Simulation summary

Q: What does HSE give for Cs2PaU3O12 (R-3m)?
A: The max abs(m) in U atomic spheres is 0.85 μ_B.

Q: What does r²SCAN give for the inner-shell 2p electrons of Ni atoms in tetragonal trinickel phosphide (reference: NiAl, in space group 221)?
A: The XPS binding energy referenced to E_F is 852.54 eV, the binding energy shift ΔE_B is -0.26 eV, the initial-state contribution to the core-level shift is -0.09 eV and the final-state part of the XPS binding energy shift is -0.17 eV.

Task: estimate the PET-OMAD-S (machine-learned potential) result for AgCd2GaSe4 (I-42m).
Answer: E_f -0.48 eV/atom

Task: estimate the MACE-MPA-0 (machine-learned potential) result for HfTaW2Si2 (Fmm2).
Answer: lowest optical phonon frequency at Γ (imaginary shown as negative) 84.21 cm^-1